Simulation summary

## La10MgTi7O30 in P3, trigonal
G0W0 from r2SCAN, with spin-orbit coupling where it matters, at 300 K results
conduction-band density of states mass from G₀W₀: 3.16 mₑ